Simulation summary

compound; symmetry; functional; result
MgZnHf₂O₆; R3, no. 146; SevenNet-0+D3(BJ) (machine-learned potential); cell volume (hexagonal axes, 30 atoms) 346.3 Å³
LaFeGe₂; P1̄, no. 2; r2SCAN; "cell volume 162.0 Å³; number of atoms in the cell 8; volume per atom 20.25 Å³"
zinc-blende GaAs; F4̄3m, no. 216; PBE; "cell volume 190.2 Å³; number of atoms in the cell 8; volume per atom 23.78 Å³"
Co2FeAl; Fm-3m; PBEsol; cell volume (16 atoms) 177.8 Å³